orthorhombic AlTi₃B₄ (Pmmm); DFT (PBEsol); volume of the conventional unit cell (Z = 1): 80.75 Å³
monoclinic RuLaF₇ (P2₁/c); r2SCAN+rVV10; unit cell volume: 464.8 Å³; number of atoms in the cell: 36; volume per atom: 12.91 Å³
B1 SrTe; r2SCAN+D3(BJ); unit cell volume: 296.5 Å³; number of atoms in the cell: 8
hexagonal AgNa₅Te₃ (P6̄2m); DFT-LDA; volume of the conventional unit cell: 271.7 Å³; number of formula units Z: 1
tetragonal SrHCl (P4/nmm); PBEsol+D3; unit-cell volume (Z = 2): 110.0 Å³
silver subfluoride (Ag₂F); DFT (PBEsol); unit cell volume (3 atoms): 42.98 Å³
tetragonal PtAl₂ (I4/mcm); DFT-LDA; volume of the unit cell (12 atoms): 189.7 Å³; volume per atom: 15.81 Å³
MgLuPdAg (F-43m); r2SCAN meta-GGA; cell volume: 305.9 Å³; number of atoms in the cell: 16; volume per atom: 19.12 Å³
tetragonal RhAl₇Ag₈Te₁₆ (I4̄); HSEsol; conventional cell volume (64 atoms): 1891 Å³; volume per atom: 29.55 Å³
rhombohedral Ti₂CO (R3m); LDA+U; cell volume (hexagonal axes): 121.1 Å³; number of formula units Z: 3; volume per atom: 10.09 Å³
Rb2GeF4Br2 (I4/mmm); r2SCAN+SOC; cell volume: 449.8 Å³; number of atoms in the cell: 18
Sc2InAlN4 (Pm); DFT (PBEsol); cell volume V: 106.9 Å³; number of formula units Z: 1
WAu2Ag (P4/mmm); r2SCAN meta-GGA; volume of the unit cell: 67.09 Å³; number of atoms in the cell: 4
tetragonal Al₄CuRh₃ (P4/mmm); rev-vdW-DF2; unit-cell volume (8 atoms): 106.4 Å³
tetragonal CdPb₄Te₅ (I4/m); DFT (PBEsol); unit cell volume: 642.8 Å³; number of atoms in the cell: 20
cubic CuPd₇ (Fm3̄m); r2SCAN meta-GGA; cell volume V: 466.6 Å³; number of atoms in the cell: 32; volume per atom: 14.58 Å³
GaHBr (Immm); GAM; unit-cell volume (Z = 4): 355.8 Å³; volume per atom: 29.65 Å³
trigonal Ba₂H₃I (P3̄m1); r2SCAN meta-GGA; unit cell volume (6 atoms): 142.7 Å³
cubic AlTi₃N (Pm3̄m); r2SCAN meta-GGA; cell volume (Z = 1): 69.50 Å³
rhombohedral SrNaBr₃ (R3̄); r2SCAN+rVV10; conventional cell volume (hexagonal axes): 996.9 Å³; number of formula units Z: 6
trigonal BiYCsH (P3m1); r2SCAN+D3(BJ)-ATM; conventional cell volume (4 atoms): 151.7 Å³
monoclinic Ta₂Se₃ (P2₁/m); r2SCAN+rVV10; cell volume: 199.3 Å³; number of formula units Z: 2
rhombohedral AuScTe₂ (R3m); r2SCAN meta-GGA; unit cell volume (hexagonal axes): 348.3 Å³; number of formula units Z: 3
SrZn2Sb2 (P-3m1); HSE06 hybrid DFT; volume of the unit cell: 137.3 Å³; number of formula units Z: 1; volume per atom: 27.47 Å³